Computed values

- glassy Al50N50, missing N atom, mean over sites: HSE (remark: this method failed its lab check in oxides; a learned potential made the glass) E(0/-1) - E_VBM 2.68 eV, E_CBM - E(0/-1) 0.83 eV, E(+3/+1) - E_VBM 1.13 eV, E_CBM - E(+3/+1) 2.39 eV
- Ti2W2Co2CuPt (Fmmm): LDA formation energy from the elements -0.18 eV atom⁻¹
- Sr2Pd6AlAs (R-3m): r²SCAN free-carrier plasma frequency 0.82 eV, root mean square (RMS) electron velocity on the Fermi surface 2.48 ×10⁵ m/s, interconnect figure of merit ρλ 233 ×10⁻¹⁶ Ω m², ħω_p,min 0.61 eV, Drude plasma energy (maximum over directions) 0.90 eV, ρ_0λ along the best axis 196 ×10⁻¹⁶ Ω m²
- zinc molybdate (ZnMoO4) (P2/c), (001)-oriented surface, 9.7 Å film: HSE E_vac − E_VBM 8.93 eV
- Nb12MoAl3 (Pmmm), Al-site Ga (site 1 of 2), 1 in 6: OFR2 DOS near E_F (about ±0.4 eV) 1.003 states/eV per atom
- cubic Li2Se(110)/cubic Ca3SnO(110): r2SCAN+rVV10 W_sep 0.659 J/m^2, shortest interatomic distance across the interface 2.01 Å, dipole potential step across the interface 0.350 eV
- Li2Ag4P6O18·2H2O (P-1): r²SCAN electron effective mass m* 0.60 m₀
- LiCd2(SeO3)2(OH) (P21/c): r²SCAN non-SOC r2SCAN band gap 4.14 eV
- C16H20O3S (Cc): r2SCAN+rVV10 shifted to the HSE06 gap real part of the refractive index for E ∥ b at 589 nm 1.69, refractive index for 589 nm light polarised at an angle of 13° to the a-axis 1.72, principal refractive index at 589 nm (axis inclined 19° to c) 2.03
- BaSr4Ga2 (Cmmm): r²SCAN computed bandgap energy 0.00 eV
- TlC3ON3 (C2/c): r²SCAN distance to the convex hull 579 meV per atom, cohesive energy 5.00 eV atom⁻¹, theoretical density 3.88 g cm⁻³, energy of formation including the spin-orbit interaction 0.289 eV atom⁻¹
- Cu3GeO2(PO4)2 (P21/m): r²SCAN specific isochoric heat capacity c_v at T = 298 K 0.561 kJ/(kg K)